Simulation summary

Q: What does r2SCAN+rVV10 give for the silver cobalt sulfide AgCoS2 (R-3m)?
A: The total spin moment per formula unit is 0.00 μB.

Q: What does PBE give for LaAsTe (I4/mmm)?
A: The total spin moment per formula unit is 0.00 μB.

Q: What does r2SCAN+rVV10 give for Bi2RuO5 (Immm)?
A: The total spin moment per formula unit is 0.00 μB.

Q: What does r2SCAN give for the zirconium boride ZrB8 (Cm)?
A: The total spin moment per formula unit is 0.00 μB.

Task: estimate the r2SCAN result for the strontium lanthanum oxide Sr2LaO3 (C2/m).
Answer: total spin moment per formula unit 0.00 μB

Q: What does PW91 give for intermetallic FeCoMnNi (Pmmm) (remark: another spin order may be lower)?
A: The total spin moment per formula unit is 4.49 μB.

Task: estimate the r2SCAN result for intermetallic Ca3Ni8Ag (Cm).
Answer: total spin moment per formula unit 2.55 μB

Q: What does r2SCAN+rVV10 give for the mercury zinc vanadium selenide Hg8Zn3VSe12 (P1) (remark: the magnetic order is undecided)?
A: The total spin moment per formula unit is 2.79 μB.

Task: estimate the PBE result for intermetallic Co2Al5 (P63/mmc).
Answer: total spin moment per formula unit 0.00 μB

Q: What does r2SCAN give for the rubidium barium fluoride RbBa2F5 (C2/c)?
A: The total spin moment per formula unit is 0.00 μB.

Task: estimate the r2SCAN+rVV10 result for intermetallic Zr2MnVPt4 (Cmmm) (remark: another spin order may be lower).
Answer: total spin moment per formula unit 6.67 μB

Task: estimate the vdW-DF result for the lithium manganese niobium oxide Li2Mn3NbO8 (C2/m).
Answer: total spin moment per formula unit 3.95 μB

Task: estimate the optPBE-vdW result for the gold manganese sulfide AuMnS2 (P2/c) (remark: another spin order may be lower).
Answer: total spin moment per formula unit 2.00 μB

Task: estimate the r2SCANh result for ZnGa3TiN5 (P1).
Answer: total spin moment per formula unit 0.00 μB

Q: What does rev-vdW-DF2 give for WOsSi (F-43m)?
A: The total spin moment per formula unit is 0.00 μB.

Task: estimate the r2SCAN+rVV10 result for the calcium beryllium nitride CaBe2N2 (I4/mcm).
Answer: total spin moment per formula unit 0.00 μB

Q: What does HSE06 give for the barium yttrium copper selenide BaYCuSe3 (Cmcm)?
A: The total spin moment per formula unit is 0.00 μB.

Task: estimate the r2SCAN result for La3InO6 (Cmc21).
Answer: total spin moment per formula unit 0.00 μB

Q: What does r2SCAN+U give for V4LiO5F7 (P1) (remark: the magnetic order is undecided)?
A: The total spin moment per formula unit is 4.00 μB.

Q: What does LDA give for Cu2AlInSn2O8 (C2/m)?
A: The total spin moment per formula unit is 0.00 μB.

Task: estimate the r2SCAN result for Ca11As4Se5 (P-1).
Answer: total spin moment per formula unit 0.00 μB

Task: estimate the r2SCAN+rVV10 result for chromous chloride (CrCl2) (I41/a).
Answer: total spin moment per formula unit 0.00 μB

Q: What does r2SCAN give for intermetallic Pa3Mo3Ga8 (Immm)?
A: The total spin moment per formula unit is 0.00 μB.

Q: What does PBE give for the potassium chromium oxide K3Cr4O8 (R-3m)?
A: The total spin moment per formula unit is 11.00 μB.